Calculated properties

orthoferrite SmFeO3
functional: PBE+U
volume of the unit cell: 239.2 Å³
number of atoms in the cell: 20

AlSiP3 (space group Pnma)
functional: GGA-PBEsol
cell volume V (20 atoms): 349.6 Å³

LaV2Al20 (space group Fd-3m)
functional: PBE0
unit cell volume (184 atoms): 3043 Å³
volume per atom: 16.54 Å³

CsRbLi4AsP (space group Pmm2, no. 25)
functional: PBEsol+D3(BJ)
conventional cell volume: 183.7 Å³
number of formula units Z: 1

Zr4MoN2 (space group I4/mmm, no. 139)
functional: r²SCAN
unit-cell volume: 219.9 Å³
number of formula units Z: 2
volume per atom: 15.71 Å³

TiCoNi2Sb4 (space group P2/m, no. 10)
functional: r²SCAN+rVV10
cell volume V: 145.6 Å³
number of formula units Z: 1

La2Ni2O5 (space group P42/m)
functional: LDA+U
unit cell volume: 222.5 Å³
number of formula units Z: 2

ScGa2N3 (space group Immm, no. 71)
functional: r²SCAN
cell volume: 122.1 Å³
number of atoms in the cell: 12